[r²SCAN] Bi2 O6 Zn1 Zr1 (R3): DOS effective mass md* of the conduction band = 1.5 m₀, effective DOS Nc (T = 300 K) = 4.5e+19 cm^-3, energy separation to the next conduction band = 0.88 eV, mh* = 2.3 m₀, valence-band density-of-states effective mass = 9.4 m₀, VB effective density of states at 300 K = 7.2e+20 cm^-3
[r²SCAN] InNbF6 (R-3m): DOS effective mass md* of the conduction band = 25 m₀, effective DOS Nc (T = 300 K) = 3.1e+21 cm^-3, energy separation to the next conduction band = 0.00 eV, mh* = 1.4 m₀, valence-band density-of-states effective mass = 1.3 m₀, VB effective density of states at 300 K = 3.7e+19 cm^-3
[HSE] boron nitride (BN), interstitial Na (Na_i) diffusion, zinc-blende, q = +1 (remark: this method missed its lab check): migration energy Em for 3D transport = 1.82 eV
[r2SCAN with spin–orbit coupling] Ca3B2S6 (C2/c), holes: Seebeck coefficient S at T = 300 K and doping concentration 1e+18 cm⁻³ = 652 uV/K, Seebeck coefficient S at T = 300 K and doping concentration 1e+19 cm⁻³ = 454 uV/K, Seebeck coefficient S at T = 300 K and doping concentration 1e+20 cm⁻³ = 255 uV/K
[r2SCAN+rVV10] PtSe2 monolayer contacted by Sb(01-12): unrelaxed separation energy per unit area = 0.402 J m⁻², interfacial separation d_int = 3.122 angstrom, contact work function = 4.283 eV, vacuum level shift on adding the 2D layer = 0.457 eV
[HSE] Mg1 Zn1 Zr1 (P4/nmm), +1.5% [100]/[001] shear strain: near-Fermi-level density of states (DOS, window half-width ≈ 0.2 eV) = 0.488 states/eV per atom, strain energy Es = 0.977 meV per atom, shearing stress = 1.049 GPa
[r²SCAN] Ir2 Mg1 Ta1 (I4/mmm): shortest Mg–Ir bond length = 2.73 angstrom, shortest Ta–Ir bond length = 2.73 angstrom
[r²SCAN] Au3 Ba2 Sn1 Zn4 (C222), Cd incorporated on the Zn sublattice (CdZn) (site 2 of 3), 1 in every 12 substituted: unit cell dimension a = 6.557 angstrom, b = 6.577 angstrom, lattice constant c = 10.90 angstrom, mean dopant–neighbour distance over the 4 closest atoms = 2.788 angstrom, ΔV_atom/V_atom = 1.177 %
[r²SCAN] Pt4GaAl (Cmcm): Vzz(Ga) = 0.59 ×10²¹ V/m², asymmetry parameter η of the Ga EFG tensor = 0.30, magnitude of the Ga quadrupole coupling constant = 2.44 MHz, highest ν_NQR(Ga) = 1.24 MHz, Vzz(Al) = 3.38 ×10²¹ V/m², asymmetry parameter η of the Al EFG tensor = 0.57
[r²SCAN] Mo1 N2 Ti1 (P4/mmm): axial strain εa (%) at a volume strain of 1% = 0.34, percent c-axis strain at 1% volumetric strain = 0.32
[r2SCAN+U] F6 Fe1 Mg1 Rb1 (Imma): DOS effective mass md* of the conduction band = 40 m₀, effective DOS Nc (T = 300 K) = 6.3e+21 cm^-3, energy separation to the next conduction band of the same spin = 0.03 eV, mh* = 30 m₀, valence-band density-of-states effective mass = 22 m₀, VB effective density of states at 300 K = 2.5e+21 cm^-3
[r2SCAN+rVV10 shifted to the HSE06 gap] As2 In1 Na1 Sr1 (C2/m): n∞ = 2.97, ε∞ = 8.83, n(589 nm) = 3.28, zero-frequency electronic birefringence Δn(0) = 0.238, refractive-index anisotropy at 589 nm = 0.065, direct-transition absorption onset at α = 1 × 10⁴ cm⁻¹ = 1.04 eV
[AM05] Co1 La1 Pt3 Rh1 (Imma) (remark: not the ground state): net spin moment = 0.28 μB/atom
[r2SCAN+rVV10 with HSE06 band edges] P-4m2 AlInP2(001) [zincblende (100)] on I41/a BaMoO4(001): valence band offset (film relative to the substrate) = 3.96 eV, conduction band offset (film relative to the substrate) = 0.622 eV
[Eliashberg theory (on r2SCAN's linear response, with PBEsol's spin-orbit correction)] Cu1 Pt7 (Fm-3m): Sommerfeld coefficient γ (r2SCAN, SOC-corrected where applicable) = 33.97 mJ/(mol K²), anisotropic Eliashberg Tc (r2SCAN, with any spin-orbit correction) = 1.0 K, λep = 0.479, superconducting critical temperature Tc (isotropic Migdal–Eliashberg, r2SCAN, with any spin–orbit coupling correction) = 0.7 K, clean-limit London penetration depth (r2SCAN, with any spin-orbit correction) = 39 nm, coherence length ξ of the defect-free superconductor from r2SCAN, with any correction for spin-orbit interaction = 555 nm
[r2SCAN with spin–orbit coupling] α-alumina (R-3c), hole carriers: Seebeck coefficient S at T = 300 K and doping concentration 1e+18 cm⁻³ = 749 uV/K, Seebeck coefficient S at T = 300 K and doping concentration 1e+19 cm⁻³ = 551 uV/K, Seebeck coefficient S at T = 300 K and doping concentration 1e+20 cm⁻³ = 358 uV/K, Seebeck coefficient S at T = 300 K and doping concentration 1e+21 cm⁻³ = 183 uV/K
[r²SCAN] Ca2 Pt4 Sb1 Sn3 (P-4m2): shortest Pt–Sn bond length = 2.61 angstrom, shortest Pt–Sb bond length = 2.68 angstrom, shortest Ca–Pt bond length = 3.41 angstrom
[r²SCAN] Tl2U3NpO12 (R-3m): energy above hull (E_hull) = 72 meV per atom, crystal binding energy relative to isolated atoms = 6.17 eV atom⁻¹, density = 7.14 g/cm^3, spin-orbit-corrected formation energy per atom = -2.927 eV atom⁻¹
[r²SCAN] Ag5 Al6 Ca3 (Pmmn): ρλ product along the least favorable axis = 36.8 ×10⁻¹⁶ Ω m²
[GGA-PBEsol] Mn1 Pb1 (P213): lowest q = 0 optical phonon frequency ν_opt (minus sign if imaginary) = 42.39 cm⁻¹
[r2SCAN shifted to the HSE06 gap] F6 K1 Na1 Pb1 (P-31c): index of refraction at 589 nm for light polarized perpendicular to the c-axis = 1.44, refractive index for 589 nm light polarised parallel to the c-axis = 1.43
[r²SCAN] Cd1 O8 Pb2 U1 (Cmmm): E_form = -1.77 eV atom⁻¹
[r²SCAN] Ga1 La1 Pd1 (Pnma), neutral Ga vacancy (VGa), Ga-rich conditions: formation energy without structural relaxation = 1.96 eV, variation of the total magnetic moment = 0.0 μB
[r2SCAN+SOC] C3 Mo1 Nb1 Ta4 (P3m1): V/N = 13.6 Å^3/atom
[r2SCAN+rVV10] P4/nmm LaOF(001) on Im-3m Fe(100) (remark: this method missed its lab check): out-of-plane static dielectric constant of the film = 10.7
[r²SCAN] ordered Ba0.25Ca0.75Mg (P4/mmm): spectral reflectance R(λ) at 450 nm = 56 %, spectral reflectance R(λ) at 550 nm = 57 %, spectral reflectance R(λ) at 633 nm = 57 %, spectral reflectance R(λ) at 650 nm = 57 %
[PBEsol with the coupling to phonons] La4P2Br3 (P-3m1): electronic heat capacity coefficient γel = 16.20 mJ/(mol K²)
[r²SCAN] O1 Sc2 Se2 (Pnma): K0 = 80 GPa
[r²SCAN] Na3U2NpN6 (C2/m): magnetisation μ0M = 0.26 T, DOS spin polarization at EF = 100 %
[r²SCAN] Al3 Ba2 (Immm): shortest Al–Al distance = 2.74 angstrom, shortest Ba–Al bond length = 3.54 angstrom
[r2SCAN+rVV10] Br3 La6 Pd1 Ru2 (C2/m): imaginary part of the dielectric constant due to interband transitions at 0.5 eV = 24, imaginary part of the dielectric constant due to interband transitions at 0.75 eV = 22, imaginary part of the dielectric constant due to interband transitions at 1 eV = 12, imaginary part of the dielectric constant due to interband transitions at 1.25 eV = 8.9, imaginary part of the dielectric constant due to interband transitions at 1.5 eV = 8.8, imaginary part of the dielectric constant due to interband transitions at 2 eV = 11
[r²SCAN] O12 P3 Rb1 Th2 (C2/c) (remark: has imaginary modes; without LO-TO splitting): maximum zone-center phonon frequency (no LO-TO splitting) = 1142 cm⁻¹